| crystal | space group | functional | result |
|---|---|---|---|
| Ni4CuN | C2/c | r2SCAN | unit cell volume (Z = 4) 242.2 Å³ |
| Nd2Ni2In | P4/mbm | r2SCAN | unit cell volume 215.1 Å³; number of formula units Z 2 |
| Ti3NbW2Al2 | I4mm | PBEsol | unit cell volume 255.3 Å³; number of formula units Z 2 |
| La3CuZn2 | Cmmm | r2SCAN | unit cell volume (Z = 2) 307.7 Å³ |